Calculated properties

| compound | symmetry | functional | result |
|---|---|---|---|
| Ge2VSbTe5 | P3m1 | rev-vdW-DF2 | volume of the conventional unit cell 249.8 Å³; number of formula units Z 1; volume per atom 27.76 Å³ |
| monoclinic ZnInGaSnN₄ | Pm | HSE06 | volume of the conventional unit cell 107.5 Å³; number of formula units Z 1 |
| monoclinic Pd₂Te₃S | Cm | r2SCAN+rVV10 | volume of the conventional unit cell 274.7 Å³; number of formula units Z 2 |
| cubic thallium zinc selenide Tl₂ZnSe₄ | Fd3̄m | HSE06+D3 | volume of the conventional unit cell (Z = 8) 1413 Å³ |
| tetragonal intermetallic Ba₄In | I4/m | PBEsol | volume of the conventional unit cell (10 atoms) 492.2 Å³ |
| tetragonal SnGe₃Si₆ | I4̄m2 | r²SCAN | volume of the conventional unit cell 443.0 Å³; number of formula units Z 2 |
| trigonal In₅AlP₄Bi₂ | P3m1 | rVV10 | volume of the conventional unit cell 357.1 Å³; number of formula units Z 1 |
| CsMgAs | P4/nmm | r²SCAN | volume of the conventional unit cell 186.8 Å³; number of atoms in the cell 6; volume per atom 31.13 Å³ |